DFT results

Formula & Symmetry & Case & Method & Remark & Result \\
\hline
W (tungsten) & Im-3m & substitutional antimony, 1 in 32 & DFT (PBEsol) & doubtful & substitution energy E_sub 1.7 eV \\
melt-quenched amorphous In0.54Zn0.29Al0.11Ga0.06O1.355 & - & - & r²SCAN+rVV10 & a learned potential made the glass & density 6.101 g/cm^3; Young's modulus E 102.164 GPa; cation coordination number (mean) 5.024; average bond length d_avg 2.067 Å; E_form -1.893 eV per atom \\
NbPd4In & C2/m & - & r2SCAN meta-GGA & - & ε″ (interband, 0.5 eV) 67; ε″ (interband, 0.75 eV) 44; ε″ (interband, 1 eV) 33; ε″ (interband, 1.25 eV) 26; ε″ (interband, 1.5 eV) 23; ε″ (interband, 2 eV) 25 \\
Fm-3m Al(110) on F-43m LiAlSi(110) & - & - & r²SCAN+rVV10 & - & minimum interfacial distance 2.45 Å; interface dipole potential step ΔV 0.371 eV \\
LiCaZn4Ga2Al2 & C222 & - & HSE06 hybrid DFT & - & atomic volume 19 Å3/atom \\
Bi2MgSnO6 & R3 & at 300 K & r2SCAN meta-GGA & - & lattice heat conductivity 3.7 W/m·K; lattice thermal conductivity κ_pure of isotopically pure material 3.7 W/m·K; lattice thermal conductivity at a grain size of 100 nm 2.4 W/m·K; phonon thermal diffusivity Dph 1.5 mm²/s; constant-volume heat capacity 2.52 MJ/(m³ K); anharmonic phonon linewidth as a percentage of phonon frequency (weighted by heat capacity) 4.1 \\
YVOSe2 & C2/m & (20-1) surface plane, outermost layer a half layer of V, subsurface Se & r2SCAN meta-GGA & - & outward shift δz of outer V atoms with respect to mid-slab -1.11 Å \\
Cu2FeBr4 & I-42m & - & r²SCAN+U+rVV10 & - & in-plane (ab) electron effective mass 24 mₑ \\